We ran r²SCAN+rVV10 on Ag1 Ba2 N1 Rh1 in P4/mmm, No. 123 and found that its formation energy relative to the convex hull is 0.0 meV per atom, its cohesive energy is 4.17 eV per atom, its N(E_F) is 0.39 per eV per atom, its bare Sommerfeld coefficient is 4.65 mJ/(mol K²) and its calculated density is 6.68 g cm⁻³.
When Ba2CaCu3O6 in P4/mmm is calculated with r2SCAN, the formation energy relative to the convex hull is 26 meV per atom, the cohesive energy is 4.79 eV per atom, the N(E_F) is 0.43 per eV per atom, the bare Sommerfeld coefficient is 12.4 mJ/(mol K²) and the calculated density is 5.63 g cm⁻³.
We ran r2SCAN on Fe5 Ir1 Ti6 in Immm, No. 71 and found that its formation energy relative to the convex hull is 3 meV per atom, its cohesive energy is 5.25 eV per atom, its N(E_F) is 0.45 per eV per atom, its bare Sommerfeld coefficient is 12.8 mJ/(mol K²), its calculated density is 7.81 g cm⁻³ and its formation enthalpy with spin-orbit coupling is -0.373 eV per atom.
When Au1 Cs2 Pd2 in R-3m, No. 166 is calculated with r²SCAN+rVV10, the formation energy relative to the convex hull is 1 meV per atom, the cohesive energy is 2.99 eV per atom, the N(E_F) is 0.52 per eV per atom, the bare Sommerfeld coefficient is 6.15 mJ/(mol K²), the calculated density is 5.62 g cm⁻³ and the formation enthalpy with spin-orbit coupling is -0.138 eV per atom.